Computed values

ThCr2Si2-type SrCo2Si2 by PET-OMAD-S (machine-learned potential) => bulk modulus 88 GPa
Sr2ZnN2 in I4/mmm by r2SCAN+rVV10 => bulk modulus 75 GPa
trigonal KLi2WO3F3 in P3 by r2SCAN+rVV10 => bulk modulus 39 GPa
cubic intermetallic NbMo in Pm-3m by DFT-LDA => bulk modulus 244 GPa
tetragonal ordered Ta0.75Nb0.25C in P4/mmm by DFT (PBEsol) => bulk modulus 339 GPa
hexagonal intermetallic NbGa2 in P6/mmm by DFT (PBEsol) => bulk modulus 144 GPa
cubic intermetallic ScRh2In in Fm-3m by r2SCAN meta-GGA => bulk modulus 166 GPa
rhombohedral ordered In0.5Al0.5N in R3m, (0001) in-plane biaxial strain of -0.5% by DFT (PBEsol) => bulk modulus 167 GPa